Calculated properties

r2SCAN+SOC gives a neutral Pt_Ga center (5-fold site) in Cu₄Ga₃PtY₂ (space group P4̄m2, No. 115) (supercell size: 30 atoms) a density of states within about 0.4 eV of the Fermi level of 0.488 states/eV per atom.

r2SCAN+rVV10 predicts that a Pt_Ni center in Al₅IrNiRu₃ (space group P4mm, No. 99) (1/4 substitution) has a density of states within about 0.4 eV of the Fermi level of 0.457 states/eV per atom.

WC gives an Ir_Al center in FeSi-type AlPt (1/32 substitution) a density of states within about 0.4 eV of the Fermi level of 0.275 states/eV per atom.

HSEsol predicts that a Mg_Al center in MoSi2-type AlAu₂ (space group I4/mmm, No. 139) (1/9 substitution) has a density of states within about 0.4 eV of the Fermi level of 0.206 states/eV per atom.